| formula | symmetry | theory | remark | net magnetic moment [μB per formula unit] |
|---|---|---|---|---|
| Ga<sub>2</sub>TlLi<sub>3</sub>O<sub>6</sub> | P-31m, #162 | r²SCAN+rVV10 | - | 0.00 |
| bixbyite indium sesquioxide | Ia-3, #206 | HSE06 | - | 0.00 |
| Hg<sub>2</sub>Ru<sub>6</sub>Ta<sub>11</sub> | I4/mmm, #139 | PBEsol | - | 0.00 |
| MgCa<sub>4</sub>S<sub>5</sub> | I4/m, #87 | r²SCAN | - | 0.00 |
| AgBS<sub>2</sub> | I-42d, #122 | r²SCAN+rVV10 | - | 0.00 |
| copper germanium selenide | P31m, #157 | r²SCAN | - | 0.00 |
| copper cadmium germanium sulfide | Pc, #7 | r²SCAN | - | 0.00 |
| Hg<sub>2</sub>Ag<sub>2</sub>SiSe<sub>3</sub>S<sub>2</sub> | P1, #1 | LDA | - | 0.00 |
| NiFeSb<sub>6</sub> | Pn-3, #201 | r²SCANh | - | 0.00 |
| PtSrBaNa | P3m1, #156 | r²SCAN | - | 0.00 |
| Pd<sub>5</sub>Fe | Cm, #8 | r²SCAN | another spin order may be lower | 4.93 |
| V<sub>3</sub>NaO<sub>7</sub> | C2, #5 | r²SCAN+U | - | 2.00 |
| Fe<sub>4</sub>Mn<sub>2</sub>LiS<sub>8</sub> | P-42m, #111 | r²SCAN | - | 9.0 |
| PaCuPO | P4/nmm | r²SCAN | - | 0.87 |
| MoGeO<sub>4</sub> | Cmmm, #65 | PBE | - | 0.00 |
| Heusler MnNi<sub>2</sub>Ge | - | r²SCAN | - | 4.35 |
| TiMn<sub>2</sub>Na<sub>2</sub>S<sub>6</sub> | C2/m, #12 | r²SCAN | - | 0.00 |
| Li2In2TeSe3 | Pm | r²SCAN+rVV10 | - | 0.00 |
| Cu<sub>2</sub>BaGeSe<sub>2</sub>S<sub>2</sub> | P3<sub>1</sub>21, #152 | HSE06 | - | 0.00 |
| CoPd | P4/mmm | WC | - | 2.23 |
| Fe5GeB2 | I4/mcm | r²SCAN+rVV10 | - | 11.65 |
| rhenium nitride tetrachloride | I4, #79 | r²SCAN+rVV10 | - | 0.00 |
| SnSe | Pnma | HSE06+D3 | - | 0.00 |
| Zn<sub>3</sub>Cd<sub>8</sub>HgMg<sub>4</sub>Te<sub>16</sub> | I-4, #82 | HSEsol | - | 0.00 |